Computed values

Compound  Symmetry  System  Theory  Remark  Result
Na2AgCrBr6  No. 146  -  r2SCAN+U+rVV10  -  net spin moment 0.3 μB/atom
chromium tetraboride (101) [Pnnm]/AlGaAs2(001) [P-4m2] [zincblende (100)] contact  -  -  r2SCAN+rVV10 with HSE06 band edges  this method failed a lab check: a barrier's change between two metals on one substrate  n-SBH 0.76 eV; p-SBH 0.99 eV
YMgNi4  F-43m  (111) surface, ending in half a plane of Mg over Ni and, on the other side, ending in half a plane of Mg over 3 Ni  r²SCAN  -  surface energy γ̄ (mean of top and bottom surfaces) 1.84 J m⁻²; mean direction-averaged surface stress (tensile positive) 1.5 N/m
silica  No. 15  -  r²SCAN  -  electric field gradient V_zz at Si 0.51 ×10²¹ V/m²; electric field gradient asymmetry η at the silicon nucleus 0.43
C4H9CuNO3  No. 14  -  r2SCAN+rVV10  -  B/G 2.40; longitudinal wave speed c_L 3.85 km s⁻¹; sound velocity v_T (shear mode) 1.99 km s⁻¹; average elastic wave velocity v_m 2.23 km s⁻¹; T_D 330 K; minimal lattice thermal conductivity (k_min) 1.1 W/mK
Zn2SiO5  No. 44  -  HSE  -  theoretical E_g^dir 4.40 eV; theoretical E_g (with SOC) 4.38 eV
TaTiSiC3  No. 156  -  r²SCAN  -  lowest zone-centre optic mode frequency (negative when imaginary) 88.78 cm^-1
V6CrSi  No. 38  -  r²SCAN  -  electron occupation of the 3d subshell per vanadium atom 4.0; centroid of the occupied V 3d PDOS (E_F = 0) -1.46 eV; electron occupation of the 3d subshell per chromium atom 5.2; centroid of the occupied Cr 3d PDOS (E_F = 0) -1.55 eV; electron occupation of the 3p subshell per silicon atom 3.2; centroid of the occupied Si 3p PDOS (E_F = 0) -3.71 eV